Q: What does HSE06 hybrid DFT give for AlSnCu [Ima2]?
A: The density of states within about 0.4 eV of the Fermi level is 0.271 states/eV per atom, the highest zone-centre vibration of the computed cell is 230.8 cm⁻¹ and the energy of mixing from Al2Cu and Sn2Cu in the I4/mcm structure is 45.06 meV/atom.

Task: estimate the DFT (PBEsol) result for EuAgAs [P63/mmc] (remark: doubtful).
Answer: density of states within about 0.4 eV of the Fermi level 2.272 states/eV per atom

Q: What does HSE12s give for Co5Cu7 [Cmmm]?
A: The density of states within about 0.4 eV of the Fermi level is 0.261 states/eV per atom, the spin polarisation near the Fermi level is -15.78 % and the largest spin moment on one atom is 2.475 μB.

Q: What does r2SCAN meta-GGA give for Mg at the Mn position in MnPd2Au [P4/mmm] (doped with 25% magnesium)?
A: The density of states within about 0.4 eV of the Fermi level is 0.433 states/eV per atom, the spin polarisation near the Fermi level is -6.42 %, the net spin moment of the cell is 13.56 μB and the largest spin moment on one atom is 4.327 μB.

Q: What does SCAN+rVV10 give for Mn4Rh4Ir3PtSi4 [P-43m]?
A: The density of states within about 0.4 eV of the Fermi level is 0.382 states/eV per atom, the spin polarisation near the Fermi level is 15.54 % and the largest spin moment on one atom is 3.848 μB.

Q: What does r2SCAN meta-GGA give for NbPd5Ag2 [Fmmm]?
A: The density of states within about 0.4 eV of the Fermi level is 0.447 states/eV per atom.

Q: What does WC give for Hf substituting for Fe in cubic perovskite SrFeO3 [Pm-3m] (1 in 7)?
A: The density of states within about 0.4 eV of the Fermi level is 0.201 states/eV per atom, the spin polarisation near the Fermi level is -28.45 %, the net spin moment of the cell is 21.6 μB and the largest spin moment on one atom is 2.962 μB.

Q: What does r2SCAN+D3(BJ)-ATM give for BaPt5 [P6/mmm]?
A: The density of states within about 0.4 eV of the Fermi level is 0.637 states/eV per atom.

Q: What does vdW-DF3-opt2 give for ZrTiWTe6 [P312]?
A: The density of states within about 0.4 eV of the Fermi level is 0.617 states/eV per atom.

Task: estimate the HSE06 hybrid DFT result for Nb2Ti3C5 [C2/m].
Answer: density of states within about 0.4 eV of the Fermi level 0.221 states/eV per atom

Task: estimate the HSE12 result for Co at the Pt position in Nb2PtSi2 [C2/m] (on 1 of 6 sublattice sites).
Answer: density of states within about 0.4 eV of the Fermi level 0.252 states/eV per atom

Task: estimate the HISS result for BaCuSn2Ge [I4mm].
Answer: density of states within about 0.4 eV of the Fermi level 0.206 states/eV per atom, highest zone-centre vibration of the computed cell 195.2 cm⁻¹ and energy of mixing from BaCuSn3 and BaCuGe3 in the I4mm structure 8.699 meV/atom

Q: What does SG4 give for Y4IrTe3 [Cmmm]?
A: The density of states within about 0.4 eV of the Fermi level is 0.621 states/eV per atom.

Task: estimate the HSE06 hybrid DFT result for Re substituting for W in D019 WCo3 [P63/mmc] (1 in 6).
Answer: density of states within about 0.4 eV of the Fermi level 0.441 states/eV per atom, spin polarisation near the Fermi level 26.28 %, net spin moment of the cell 15.76 μB and largest spin moment on one atom 1.217 μB

Task: estimate the DFT (PBEsol) result for Re4S4Te3Se [R3m].
Answer: density of states within about 0.4 eV of the Fermi level 0.190 states/eV per atom, shear modulus (Hill average) 47.21 GPa, Young's modulus (Hill average) 119.4 GPa, highest zone-centre vibration of the computed cell 453.8 cm⁻¹, energy of mixing from ReSTe and ReSSe in the F-43m structure 9.81 meV/atom and Poisson's ratio (Hill average) 0.265

Q: What does HISS+SOC give for La3SbBiAs [C2/c] (pressure: 1 GPa)?
A: The density of states within about 0.4 eV of the Fermi level is 0.114 states/eV per atom.